DFT results

At the PBE level, YbRh2Si2 (space group I4/mmm) shows a volume of 16.5 Å³/atom.
According to PBEsol, quasi-harmonic to first order, CeAlSi2 (space group P-3m1, No. 164) has a mean linear thermal expansion from 300 to 1000 K by PBEsol of 12.1 10⁻⁶/K, a mean linear thermal expansion at 300 K by PBEsol of 10.6 10⁻⁶/K, a mean Grüneisen parameter at 300 K by PBEsol of 1.41 and a thermal pressure coefficient at 300 K by PBEsol of 2.73 MPa/K.